According to DFT-PBEsol, orthorhombic In₂FeYb (Cmcm, #63) has a magnetic moment of 0.50 μB per atom.